DFT results

With r²SCAN, we obtain for a substitutionally disordered alloy of Mg$_{0.367}$Zn$_{0.633}$O (P6$_3$mc) a formation energy per atom of -2.1 eV per atom.